Simulation summary

Crystal, Space group, Theory, Remark, Result
Lu3Au3Sb4, I-43d, DFT-r2SCAN, -, unit cell volume 939.2 Å³; number of formula units Z 4; volume per atom 23.48 Å³
Co2Pd3Ni3, Pmmm, SevenNet-l3i5 (machine-learned potential), -, unit cell volume (Z = 1) 102.5 Å³
InSbTe₃, "P2/m, No. 10", rev-vdW-DF2, -, unit cell volume (10 atoms) 318.0 Å³
Pd₄GeSi₃, "R3, No. 146", DFT-PBEsol, -, unit cell volume (hexagonal axes) 344.8 Å³; number of formula units Z 3; volume per atom 14.37 Å³
wurtzite MgTe, "P6₃mc, No. 186", DFT-r2SCAN, -, unit cell volume (4 atoms) 135.2 Å³; volume per atom 33.81 Å³
Al₅NAs₂Sb₂, "R3m, No. 160", rVV10, -, unit cell volume (hexagonal axes) 708.8 Å³; number of formula units Z 3; volume per atom 23.63 Å³
LaCuOSe, "P4/nmm, No. 129", DFT (LDA), -, unit cell volume 135.2 Å³; number of formula units Z 2
RuPtO₄, "Cmmm, No. 65", DFT-PBE, -, unit cell volume (12 atoms) 131.7 Å³; volume per atom 10.97 Å³
Mg4MnPd5, P4/mmm, r²SCAN+rVV10, not the ground state, unit cell volume (Z = 1) 153.7 Å³
Tl₂TeBr₆, "P4/mnc, No. 128", AM05, -, unit cell volume (Z = 2) 621.2 Å³
ZrNb₄VN₆, "P3m1, No. 156", PET-OMat-S (machine-learned potential), -, unit cell volume (Z = 1) 130.8 Å³
SnMoS₂Se₂, "P6̄m2, No. 187", DFT (LDA), -, unit cell volume 122.0 Å³; number of atoms in the cell 6
LiLaSnP₂, "P2₁/m, No. 11", DFT-r2SCAN, -, unit cell volume (10 atoms) 257.2 Å³; volume per atom 25.72 Å³
CdMnS₂, "Cm, No. 8", vdW-DF-cx, -, unit cell volume (16 atoms) 371.7 Å³
Ba₄CaTiNb₂O₁₂, "Cm, No. 8", DFT-r2SCAN, -, unit cell volume 570.4 Å³; number of formula units Z 2; volume per atom 14.26 Å³
W₂AlC, "P6₃/mmc, No. 194", TM, -, unit cell volume 104.6 Å³; number of atoms in the cell 8
PdAl₂, "Fm3̄m, No. 225", rSCAN, -, unit cell volume (12 atoms) 205.2 Å³; volume per atom 17.10 Å³
HfNbC₂, "P4/mmm, No. 123", DFT-r2SCAN, -, unit cell volume (4 atoms) 47.28 Å³; volume per atom 11.82 Å³
Cd₃Mg₃S₂Se₄, "P3̄m1, No. 164", DFT-PBEsol, -, unit cell volume 244.7 Å³; number of formula units Z 1; volume per atom 20.39 Å³
PbHfSiO₅, "C2/c, No. 15", DFT-PBEsol, -, unit cell volume (32 atoms) 432.4 Å³
NaBiS₂, "R3̄m, No. 166", rev-vdW-DF2, -, "unit cell volume (hexagonal axes, 12 atoms) 285.2 Å³"
Ba₃Tl₂O₆, "I4/mmm, No. 139", DFT-PBEsol, -, unit cell volume (22 atoms) 398.1 Å³
Zn₃Se₂S, "Cc, No. 9", r²SCAN+rVV10, -, unit cell volume (24 atoms) 512.4 Å³
ordered Ge₀.₁Si₀.₉, "R3m, No. 160", DFT-PBEsol, -, "unit cell volume (hexagonal axes, 30 atoms) 609.0 Å³"